Simulation summary

r2SCAN predicts that Y6Co2Te [Immm] has a resistivity times mean free path along worst axis of 66.4 ×10⁻¹⁶ Ω m² and a spin polarisation of current of 36 %.
mTASK predicts that C10H16O5 [P1] (at 2 GPa) has a computed band gap of 9.1 eV.
r²SCAN+U predicts that Mg2VO4 [I41/amd] has an electron effective mass of 6.20 m_e.
vdW-DF3-opt1 predicts that SrLa2Hg3 [P4/mmm] (+1.5% shear, axes [100] and [001]) has a computed band gap of 0.0 eV.
r²SCAN with HSE06 band edges gives vanadium incorporated on the silicon sublattice in BaSi2O2N2 [Pbcn] a unpaired electrons (charge +1) of 0.00, a unpaired electrons (charge 0) of 1 and a unpaired electrons (charge -1) of 2.
r2SCAN predicts that La3SbO7 [Cmcm] has a field gradient Vzz (Sb) of 11.5 ×10²¹ V/m², a field gradient's asymmetry (Sb) of 0.07, a quadrupole coupling size (Sb) of 151 MHz and a highest NQR line (Sb) of 45.2 MHz.
r²SCAN+rVV10 gives the (001) face of ordered Mg0.2Hg0.4Cd0.4Se [I-4m2] (half a layer of Hg termination above Se and Hg and, on the other side, half a layer of Hg termination above Se and Cd) a mean surface energy of 0.25 J/m² and a mean tensile surface stress averaged over directions of 0.3 N/m.
r2SCAN predicts that CsLaPbF6 [P321] (P3-ordered, unlike-pair fraction 40%) has an electron effective mass of 0.80 m_e.
HSE06 with spin–orbit coupling gives holes in MoP2 [Cmc21] a Seebeck coefficient at 300 K (doping 1e+18 per cm³) of 3 μV/K, a Seebeck coefficient at 300 K (doping 1e+19 per cm³) of 3 μV/K, a Seebeck coefficient at 300 K (doping 1e+20 per cm³) of 3 μV/K and a Seebeck coefficient at 300 K (doping 1e+21 per cm³) of 5 μV/K.
r2SCAN gives Heusler Co2HfSn [Fm-3m] a shear modulus of 93 GPa and a Young's modulus of 236 GPa.
r2SCAN predicts that CaSn4 [Cmcm] has a shear modulus of 14.8 GPa, a Young's modulus of 40.2 GPa, a Poisson ratio of 0.36, a density of 6.22 g/cm³, a hydrostatic bulk modulus of 46.3 GPa and a universal anisotropy index of 0.61.
r²SCAN+rVV10 gives Al3Sc(111) on top of CaF2(111) (fluorite structure) (remark: this method failed a lab check: a work of adhesion's change between two substrates) a work of separation of 0.450 J/m², a work of adhesion (at most twice the metal's surface energy) of 0.449 J/m² and a contact angle of 135 degrees.
r2SCAN gives Ba2CuTeO6 [I4/mmm] (600 K) a lattice thermal conductivity of 1.9 W/(m K), an isotopically pure lattice thermal conductivity of 1.9 W/(m K), a lattice thermal conductivity in 100 nm grains of 1.7 W/(m K), a lattice thermal diffusivity of 0.67 mm²/s, an isochoric heat capacity of 2.88 MJ/(m³ K) and a heat capacity weighted anharmonic linewidth percent of frequency of 7.3.
r2SCAN gives MnRh3Zn2 [Cmmm] an elastic constant (C11) of 330 GPa, an elastic constant (C12) of 87.3 GPa, an elastic constant (C13) of 152 GPa, an elastic constant (C22) of 326 GPa, an elastic constant (C23) of 150 GPa and an elastic constant (C33) of 266 GPa.
RPA+ on r²SCAN's orbitals predicts that lithium interstitial migration in zinc blende ZnS (1+ charge state) (remark: this method missed its lab check) has a migration barrier (in all three dimensions) of 0.61 eV.
r2SCAN predicts that Tm2Au2In [P4/mbm] has an interband ε2 (0.5 eV) of 57, an interband ε2 (0.75 eV) of 53, an interband ε2 (1 eV) of 43, an interband ε2 (1.25 eV) of 31, an interband ε2 (1.5 eV) of 22 and an interband ε2 (2 eV) of 16.